First-principles data

r²SCAN run on intermetallic HfTi2Mn(011) surface [Immm], half a plane of Hf termination above Ti finished: mean of the two principal surface stresses (tension positive) = 2.5 N/m
r²SCAN run on Zr5AlSn3 [P63/mcm], (10-10) surface, ending in Sn over Zr finished: mean of the two principal surface stresses (tension positive) = 2.4 N/m
r²SCAN run on AuCu3-type ScIn3 [Pm-3m], (111) surface, ending in ScIn3 over ScIn3 finished: mean of the two principal surface stresses (tension positive) = 2.5 N/m
r²SCAN run on intermetallic SrPtIn4(112) surface [Cmcm], In termination above Pt finished: mean of the two principal surface stresses (tension positive) = 0.7 N/m
r²SCAN run on strontium palladium phosphide SrPd2P2 [I4/mmm], (101) surface, P termination above Pd finished: mean of the two principal surface stresses (tension positive) = 0.0 N/m
r²SCAN run on bismuth zinc vanadium oxide BiZn2VO6 [P-1], (100) surface, O termination above O and O finished: mean of the two principal surface stresses (tension positive) = 0.2 N/m
r2SCAN+rVV10 run on Bi2AsS2(100) surface [C2/m], Bi termination above S and As finished: mean of the two principal surface stresses (tension positive) = 0.3 N/m
r2SCAN+rVV10 run on Ba2GeTe2Se2 [P21/m], (10-4) surface, ending in Ba0.5Te0.5 (out of Ba2GeTe2Se2) over half a plane of Ba2GeTe2Se2, Ba1.5GeTe1.5Se2 (out of Ba2GeTe2Se2) and Ba2GeTe2Se2 finished: mean of the two principal surface stresses (tension positive) = 0.2 N/m
r²SCAN run on iridium boride Ir2B3 [P63/mmc], (0001) surface, half a plane of B termination above Ir finished: mean of the two principal surface stresses (tension positive) = -2.2 N/m
r2SCAN+U run on Y2MnCrO6 [P21/c], (010) surface, ending in 2 O over Y, pattern: 2 of 2 that end so finished: mean of the two principal surface stresses (tension positive) = -0.1 N/m
r²SCAN run on EuSi6 [Cmcm], (110) surface, ending in 2 Si over 2 Si and Eu finished: mean of the two principal surface stresses (tension positive) = 0.0 N/m
r2SCAN+rVV10 run on zirconium telluride ZrTe5 [Cmcm], (041) surface, Te (out of 3 Te) termination above Te, Zr, Te, 3 Te, 2 Te (out of 3 Te) and Te finished: mean of the two principal surface stresses (tension positive) = 0.4 N/m